* SrLaZn2 in P4/mmm: r2SCAN dip position in the reflection spectrum 620 nm, R at the reflectance dip 60 %